Calculated properties

BaCdFeH6 (F-43m) by SevenNet-0 (machine-learned potential) => unit-cell volume 397.2 Å³, number of atoms in the cell 36
InSeS (P21/c, #14) by r2SCAN+rVV10 => cell volume V 309.8 Å³, number of formula units Z 4
GaZn2AgTe4 (I-42m, #121) by HSE06 => unit cell volume (Z = 2) 478.7 Å³
W3TeO12 (Pmmm, #47) by MACE-MPA-0 (machine-learned potential) => cell volume V 228.8 Å³, number of atoms in the cell 16
Mg2La3 (I4/mmm, #139) by r²SCAN => volume of the conventional unit cell (Z = 2) 330.3 Å³, volume per atom 33.03 Å³
CaCs2H4 (I4/mmm, #139) by PBE => unit-cell volume 333.2 Å³, number of formula units Z 2
Sr3GeO5 (P4/ncc, #130) by r²SCAN => unit cell volume 556.2 Å³, number of formula units Z 4
AlNb2TiC2 (P63/mmc, #194) by LAK => cell volume V (12 atoms) 161.7 Å³
TlAuO2 (R-3m, #166) by PW91 => conventional cell volume (hexagonal axes, 12 atoms) 180.3 Å³, volume per atom 15.03 Å³
Nb2Sr3O8 (R-3m, #166) by PBEsol => conventional cell volume (hexagonal axes) 602.6 Å³, number of atoms in the cell 39
AlHg2AgTe4 (I-42m, #121) by r²SCAN => unit cell volume (16 atoms) 528.7 Å³
ZnAg3Sc4 (P4/mmm, #123) by PBEsol => conventional cell volume (Z = 1) 152.0 Å³, volume per atom 19.00 Å³
IrCe4SeS2 (P2/m, #10) by MACE-MPA-0 (machine-learned potential) => conventional cell volume (Z = 1) 197.1 Å³, volume per atom 24.64 Å³
A15 SnZr3 (Pm-3n, #223) by PET-OMAD-S (machine-learned potential) => unit-cell volume 171.8 Å³, number of formula units Z 2
Mg2Hg4Se5Te (P3m1) by HISS => unit cell volume (12 atoms) 347.6 Å³, volume per atom 28.96 Å³
AuGaTe2 (I-42d) by PBEsol => volume of the conventional unit cell 472.6 Å³, number of formula units Z 4